With r2SCAN meta-GGA, we obtain for CrIr<sub>4</sub>Ga<sub>3</sub> in P4/mmm an electron occupation of the 3d subshell per chromium atom of 4.9, a Cr 3d-band center vs. E<sub>F</sub> (occupied states) of -2.42 eV, an electron occupation of the 5d subshell per iridium atom of 8.1, an Ir 5d-band center vs. E<sub>F</sub> (occupied states) of -3.62 eV, an electron occupation of the 4s subshell per gallium atom of 1.0 and a Ga 4s-band center vs. E<sub>F</sub> (occupied states) of -8.61 eV. With r2SCAN meta-GGA, we obtain for UCoB<sub>4</sub> in Pbam an electron occupation of the 6d subshell per uranium atom of 2.7, a U 6d-band center vs. E<sub>F</sub> (occupied states) of -4.71 eV, an electron occupation of the 5f subshell per uranium atom of 2.8, a U 5f-band center vs. E<sub>F</sub> (occupied states) of -1.17 eV, an electron occupation of the 3d subshell per cobalt atom of 7.6 and a Co 3d-band center vs. E<sub>F</sub> (occupied states) of -2.74 eV. Calculations on Sr<sub>3</sub>P<sub>2</sub>S<sub>8</sub> in P-3m1 with r2SCAN meta-GGA yield an electron occupation of the 3p subshell per phosphorus atom of 2.8, an electron occupation of the 3p subshell per sulfur atom of 4.9 and a normalized first moment of the occupied S 3p projected density of states about the VBM of -2.41 eV. With r²SCAN+U, we obtain for Dy<sub>2</sub>Mo<sub>2</sub>O<sub>7</sub> in I4<sub>1</sub>/a an electron occupation of the 5d subshell per dysprosium atom of 1.1, a normalized first moment of the occupied Dy 5d projected density of states about the VBM of -4.55 eV, an electron occupation of the 4d subshell per molybdenum atom of 3.7, a normalized first moment of the occupied Mo 4d projected density of states about the VBM of -3.98 eV, an electron occupation of the 2p subshell per oxygen atom of 4.9 and a normalized first moment of the occupied O 2p projected density of states about the VBM of -4.04 eV. With r2SCAN meta-GGA, we obtain for La<sub>3</sub>Pd<sub>8</sub>Cu in R3m an electron occupation of the 5d subshell per lanthanum atom of 2.1, a La 5d-band center vs. E<sub>F</sub> (occupied states) of -2.86 eV, an electron occupation of the 4f subshell per lanthanum atom of 0.2, a La 4f-band center vs. E<sub>F</sub> (occupied states) of -2.41 eV, an electron occupation of the 4d subshell per palladium atom of 9.3 and a Pd 4d-band center vs. E<sub>F</sub> (occupied states) of -2.98 eV. Calculations on La<sub>2</sub>RhPt<sub>7</sub>P in Amm2 with r2SCAN meta-GGA yield an electron occupation of the 5d subshell per platinum atom of 8.9, a Pt 5d-band center vs. E<sub>F</sub> (occupied states) of -3.44 eV, an electron occupation of the 3p subshell per phosphorus atom of 3.4 and a P 3p-band center vs. E<sub>F</sub> (occupied states) of -5.42 eV. Calculations on TiIrCu in Cmcm with r2SCAN meta-GGA yield an electron occupation of the 3d subshell per titanium atom of 2.8, a Ti 3d-band center vs. E<sub>F</sub> (occupied states) of -2.30 eV, an electron occupation of the 5d subshell per iridium atom of 8.1, an Ir 5d-band center vs. E<sub>F</sub> (occupied states) of -3.12 eV, an electron occupation of the 3d subshell per copper atom of 9.7 and a Cu 3d-band center vs. E<sub>F</sub> (occupied states) of -3.10 eV. With r2SCAN meta-GGA, we obtain for CaZnAl<sub>2</sub> in Cmcm an electron occupation of the 3d subshell per zinc atom of 9.9, a Zn 3d-band center vs. E<sub>F</sub> (occupied states) of -7.64 eV, an electron occupation of the 3p subshell per aluminum atom of 2.8 and an Al 3p-band center vs. E<sub>F</sub> (occupied states) of -2.62 eV. Calculations on Rh<sub>2</sub>CuSb in I4/mmm with r2SCAN meta-GGA yield an electron occupation of the 5p subshell per antimony atom of 3.2 and a Sb 5p-band center vs. E<sub>F</sub> (occupied states) of -5.24 eV. With r2SCAN meta-GGA, we obtain for Ce5AmN6 in C2/m an electron occupation of the 5d subshell per cerium atom of 1.6, a Ce 5d-band center vs. E<sub>F</sub> (occupied states) of -2.74 eV, an electron occupation of the 4f subshell per cerium atom of 1.0, a Ce 4f-band center vs. E<sub>F</sub> (occupied states) of -1.10 eV, an electron occupation of the 6d subshell per americium atom of 1.4 and an Am 6d-band center vs. E<sub>F</sub> (occupied states) of -2.57 eV. With r²SCAN+U, we obtain for InNpO<sub>4</sub> in Cmmm an electron occupation of the 5s subshell per indium atom of 0.6, a normalized first moment of the occupied In 5s projected density of states about the VBM of -6.01 eV, an electron occupation of the 5p subshell per indium atom of 0.7, a normalized first moment of the occupied In 5p projected density of states about the VBM of -4.26 eV, an electron occupation of the 6d subshell per neptunium atom of 1.5 and a normalized first moment of the occupied Np 6d projected density of states about the VBM of -3.99 eV. With r²SCAN+U, we obtain for CuRuO<sub>4</sub> in P2<sub>1</sub>/c an electron occupation of the 3d subshell per copper atom of 9.2, a Cu 3d-band center vs. E<sub>F</sub> (occupied states) of -3.52 eV, an electron occupation of the 4d subshell per ruthenium atom of 5.5, a Ru 4d-band center vs. E<sub>F</sub> (occupied states) of -4.71 eV, an electron occupation of the 2p subshell per oxygen atom of 4.8 and an O 2p-band center vs. E<sub>F</sub> (occupied states) of -3.68 eV. With r2SCAN meta-GGA, we obtain for Sr<sub>3</sub>Cu<sub>2</sub>Si<sub>3</sub> in Cmcm an electron occupation of the 3d subshell per copper atom of 9.8, a Cu 3d-band center vs. E<sub>F</sub> (occupied states) of -3.06 eV, an electron occupation of the 3p subshell per silicon atom of 3.7 and a Si 3p-band center vs. E<sub>F</sub> (occupied states) of -1.94 eV. Calculations on Li<sub>2</sub>Ba<sub>3</sub>Si<sub>2</sub> in Pbcm with r2SCAN meta-GGA yield an electron occupation of the 5p subshell per barium atom of 6.0, a normalized first moment of the occupied Ba 5p projected density of states about the VBM of -13.94 eV, an electron occupation of the 3p subshell per silicon atom of 4.3 and a normalized first moment of the occupied Si 3p projected density of states about the VBM of -0.95 eV. Calculations on orthorhombic CoSe<sub>2</sub> in Pnnm with r2SCAN meta-GGA yield an electron occupation of the 3d subshell per cobalt atom of 7.8, a Co 3d-band center vs. E<sub>F</sub> (occupied states) of -2.11 eV, an electron occupation of the 4p subshell per selenium atom of 4.3 and a Se 4p-band center vs. E<sub>F</sub> (occupied states) of -4.52 eV. With r2SCAN meta-GGA, we obtain for Ba4Pt2Zn in Cm an electron occupation of the 5p subshell per barium atom of 6.0, a Ba 5p-band center vs. E<sub>F</sub> (occupied states) of -14.22 eV, an electron occupation of the 5d subshell per platinum atom of 9.5, a Pt 5d-band center vs. E<sub>F</sub> (occupied states) of -2.86 eV, an electron occupation of the 3d subshell per zinc atom of 10 and a Zn 3d-band center vs. E<sub>F</sub> (occupied states) of -7.48 eV. With r2SCAN meta-GGA, we obtain for monoclinic Li<sub>6</sub>PS<sub>5</sub>I an electron occupation of the 3p subshell per phosphorus atom of 2.8, an electron occupation of the 3p subshell per sulfur atom of 5.0, a normalized first moment of the occupied S 3p projected density of states about the VBM of -1.46 eV, an electron occupation of the 5p subshell per iodine atom of 5.6 and a normalized first moment of the occupied I 5p projected density of states about the VBM of -1.16 eV. Calculations on Ca<sub>4</sub>Au<sub>5</sub>In in P4/mmm with r2SCAN meta-GGA yield an electron occupation of the 5d subshell per gold atom of 9.8, an Au 5d-band center vs. E<sub>F</sub> (occupied states) of -4.66 eV, an electron occupation of the 5s subshell per indium atom of 1.5, an In 5s-band center vs. E<sub>F</sub> (occupied states) of -5.07 eV, an electron occupation of the 5p subshell per indium atom of 2.2 and an In 5p-band center vs. E<sub>F</sub> (occupied states) of -3.64 eV. With r2SCAN meta-GGA, we obtain for Ti8C4O3N in R-3m an electron occupation of the 3d subshell per titanium atom of 2.6, a Ti 3d-band center vs. E<sub>F</sub> (occupied states) of -3.69 eV, an electron occupation of the 2p subshell per carbon atom of 3.4, a C 2p-band center vs. E<sub>F</sub> (occupied states) of -4.00 eV, an electron occupation of the 2p subshell per oxygen atom of 5.0 and an O 2p-band center vs. E<sub>F</sub> (occupied states) of -6.72 eV. Calculations on SrAgAl in P21/c with r2SCAN meta-GGA yield an electron occupation of the 4d subshell per silver atom of 9.8, an Ag 4d-band center vs. E<sub>F</sub> (occupied states) of -5.33 eV, an electron occupation of the 3p subshell per aluminum atom of 2.9 and an Al 3p-band center vs. E<sub>F</sub> (occupied states) of -1.88 eV. With r2SCAN meta-GGA, we obtain for BaPdPtGa<sub>2</sub> in P4/nmm an electron occupation of the 5p subshell per barium atom of 5.9, a Ba 5p-band center vs. E<sub>F</sub> (occupied states) of -13.32 eV, an electron occupation of the 4d subshell per palladium atom of 9.4, a Pd 4d-band center vs. E<sub>F</sub> (occupied states) of -3.22 eV, an electron occupation of the 5d subshell per platinum atom of 9.1 and a Pt 5d-band center vs. E<sub>F</sub> (occupied states) of -3.31 eV. With r²SCAN+rVV10, we obtain for K<sub>3</sub>Pa<sub>2</sub>PuTe<sub>6</sub> in C2/m an electron occupation of the 5f subshell per plutonium atom of 5.6, a Pu 5f-band center vs. E<sub>F</sub> (occupied states) of -0.71 eV, an electron occupation of the 5s subshell per tellurium atom of 1.7, a Te 5s-band center vs. E<sub>F</sub> (occupied states) of -11.53 eV, an electron occupation of the 5p subshell per tellurium atom of 4.6 and a Te 5p-band center vs. E<sub>F</sub> (occupied states) of -3.16 eV. Calculations on BaAg<sub>2</sub>Sn in R-3m with r2SCAN meta-GGA yield an electron occupation of the 5p subshell per tin atom of 3.8 and a Sn 5p-band center vs. E<sub>F</sub> (occupied states) of -2.32 eV. Calculations on Au<sub>7</sub>ZnIn<sub>2</sub>Sb<sub>2</sub> in I4/mmm with r2SCAN meta-GGA yield an electron occupation of the 5d subshell per gold atom of 9.7, an Au 5d-band center vs. E<sub>F</sub> (occupied states) of -4.96 eV, an electron occupation of the 3d subshell per zinc atom of 10, a Zn 3d-band center vs. E<sub>F</sub> (occupied states) of -7.84 eV, an electron occupation of the 5s subshell per indium atom of 1.5 and an In 5s-band center vs. E<sub>F</sub> (occupied states) of -5.26 eV.